DFT results

## tetragonal Tl2AgPdF6 (I4/m)
r²SCAN results
local magnetic moment on Ag: -0.12 μ_B
local magnetic moment on Pd: 0.81 μ_B

## rhombohedral In3GeO6 (R-3)
phonons alone in r2SCAN, at 300 K results
r2SCAN electron mean free path at 300 K: 14.8 nm

## Sm2ThS5 (Pnma), at 600 K
r²SCAN results
lattice thermal conductivity (κl) along [100]: 0.99 W/(m·K)
κ_lat (b axis): 1.2 W/(m·K)
lattice thermal conductivity along the c axis: 1.1 W/(m·K)

## hexagonal YAg2Zn3 (P6/mmm)
r²SCAN results
CIE L*: 77
a*: 8
b* (CIELAB color): 11
chroma C*: 14

## orthorhombic BeSiAsP (I212121), Si_Be defect
r2SCAN with HSE06 band edges results
remark: further charges may be stable
E(+/2+) - E_VBM: 1.35 eV
E_CBM - E(+/2+): 0.18 eV
E(0/+) - E_VBM: 1.48 eV
donor ionization energy (0/+): 0.05 eV

## a-Ge0.35Te0.65
r2SCAN with HSE06's shift results
remark: a learned potential made the glass; this method failed a lab check: Tauc gap, between like materials
computed Tauc gap: 0.382 eV

## hexagonal WMo3S6Te2 (P-6m2)
HSE06 results
computed energy of the lowest unoccupied state relative to the highest occupied state: 0.062 eV

## orthorhombic TbCuB5O10 (Ibam)
r²SCAN results
bulk-to-shear modulus ratio: 2.19
vl: 7.20 km s⁻¹
vt: 3.84 km s⁻¹
mean sound speed: 4.28 km s⁻¹
θ_Debye: 594 K
minimum lattice contribution to the thermal conductivity: 1.8 W/(m·K)

## orthorhombic Mg2ZnO3 (Immm), +1.6% uniaxial strain parallel to [001]
r2SCANh results
computed energy gap: 4.4 eV

## triclinic NbTe2I2 (P-1)
G0W0 with spin-orbit coupling results
computed energy gap: 1.2 eV

## PtSb(10-10)/InS(100)
r2SCAN+rVV10 results
shortest interatomic distance across the interface: 2.38 Å
dipole-induced potential shift at the interface: -0.82 eV

## epsilon-Tm2S3, calculated at 300 K
r²SCAN results
50% thermal conductivity accumulation frequency at 100 nm grain size: 55 1/cm
90% thermal conductivity accumulation frequency at 100 nm grain size: 126 1/cm

## Ti2Mo5Co (Pmmm), +3% uniaxial strain along [100]
PBEsol results
largest Co–ligand distance in the first coordination shell: 3.205 Å
strain averaged over the two transverse directions: -0.890 %

## orthorhombic BaAsO2Cl (Cmcm)
r²SCAN results
volume per atom: 20 Å3/atom

## monoclinic Ag2MgGeO4 (Pc)
r²SCAN results
shear modulus μ: 19 GPa
tensile modulus: 53 GPa

## monoclinic La2IrAg (P21/m)
r²SCAN results
Re εr at 633 nm wavelength: 3.5
imaginary part of the dielectric constant at a wavelength of 633 nm: 17

## trigonal La2GeI2 (P-3m1), positive charge carriers (holes)
HSE06 + spin-orbit coupling results
absolute Seebeck coefficient S(T = 300 K) at doping level N = 1e+18 cm⁻³: 529 μV K⁻¹
absolute Seebeck coefficient S(T = 300 K) at doping level N = 1e+19 cm⁻³: 336 μV K⁻¹
absolute Seebeck coefficient S(T = 300 K) at doping level N = 1e+20 cm⁻³: 182 μV K⁻¹
absolute Seebeck coefficient S(T = 300 K) at doping level N = 1e+21 cm⁻³: 142 μV K⁻¹

## rhombohedral Y8Sb4AsSe3 (R-3m)
r2SCAN+rVV10 results
enthalpy of formation: -1.7 eV/atom

## rhombohedral CuInSn2O6 (R3), -4.5% [0001] uniaxial strain, lateral dimensions fixed
MVS results
electronic density of states near the Fermi level (within about 0.2 eV): 0.732 states/eV per atom

## tetragonal Rb2KZrOF5 (I4mm)
r2SCAN+D3(BJ)-ATM results
enthalpy of formation: -3.4 eV/atom

## trigonal SnPt2SSe5 (P3m1), Te_S defect, sublattice concentration 1/4
r2SCANh results
remark: doubtful
computed largest gap near EF: 0.325 eV
computed energy of the lowest unoccupied state relative to the highest occupied state: 0.325 eV

## rhombohedral InGaAsP (R3m), Sb_Ga defect
the study of a defect in HSE06 (with r2SCAN+rVV10's lattice and size correction) results
HSE06 donor charge transition level below the conduction band minimum: 0.35 eV
deepest defect level from the nearest band edge (HSE06): 0.35 eV

## orthorhombic Zn2InPN4 (Pmn21)
r2SCAN+rVV10 results
ρ: 6.05 g cm⁻³
energy above the lowest-energy combination of other phases: -25 meV atom⁻¹
cohesive energy (E_coh): 4.11 eV/atom

## Cu2MnSiTe4 (I-42m)
r2SCAN+rVV10 results
shear modulus μ: 22.4 GPa
tensile modulus: 59.3 GPa
ν: 0.33
ρ: 5.57 g cm⁻³
bulk modulus of elasticity: 56.5 GPa
universal anisotropy index A^U: 0.76